At the r2SCAN level, TlAuI2 [C2/m] shows a cell volume V of 337.7 Å³, a number of formula units Z of 2 and a volume per atom of 42.21 Å³.
According to PBE, cobalt aluminate spinel has a volume of the conventional unit cell (56 atoms) of 544.9 Å³ and a volume per atom of 9.730 Å³.
At the r2SCAN level, Mo3GaC2 [R-3m] shows a unit cell volume (hexagonal axes) of 222.8 Å³ and a number of formula units Z of 3.
At the PBE level, Al3P2As [Cm] shows a unit cell volume of 522.6 Å³ and a number of formula units Z of 4.
At the r2SCAN level, Y3Au [Pnma] shows a volume of the conventional unit cell (Z = 4) of 465.4 Å³.
According to rVV10, GaBNSb [R3m] has a cell volume (hexagonal axes) of 190.2 Å³ and a number of atoms in the cell of 12.
According to r2SCAN, Ca4CrV3O12 [P-1] has a conventional cell volume (20 atoms) of 212.2 Å³ and a volume per atom of 10.61 Å³.
According to r2SCAN+rVV10, CdAlSbPo [R3m] has a unit-cell volume (hexagonal axes) of 395.3 Å³ and a number of formula units Z of 3.
According to MACE-MPA-0 (machine-learned potential), Cr2TiZr2N5 [R3m] has a cell volume (hexagonal axes) of 303.2 Å³ and a number of formula units Z of 3.
According to PBEsol, Tl2PdHgCl6 [C2/m] has a volume of the unit cell of 554.5 Å³ and a number of formula units Z of 2.
According to r2SCAN, hafnium lead carbide MAX phase has a volume of the unit cell (Z = 2) of 143.4 Å³ and a volume per atom of 17.93 Å³.
According to rev-vdW-DF2, barium orthogermanate [I4/mmm] has a unit-cell volume (14 atoms) of 213.2 Å³.
At the PBEsol level, Mg5CdHfO8 [Immm] shows a unit-cell volume (Z = 2) of 332.3 Å³ and a volume per atom of 11.08 Å³.
According to r2SCAN+D4+SOC, CuGa2AsS2 [I-4m2] has a volume of the unit cell of 236.5 Å³, a number of formula units Z of 2 and a volume per atom of 19.71 Å³.
At the r2SCAN+rVV10 level, Ti4MnBi2 [I4/mcm] shows a unit-cell volume (Z = 4) of 552.4 Å³.
According to PBEsol, TiCrSn2O8 [Immm] has a cell volume V of 264.3 Å³ and a number of atoms in the cell of 24.